First-principles data

TiMoC2 (titanium molybdenum carbide) in P63/mmc by r²SCAN => magnetic moment per formula unit 0.00 μB
Ti5Sn3 in P63/mcm by r²SCAN => net magnetic moment per f.u. 0.00 Bohr magnetons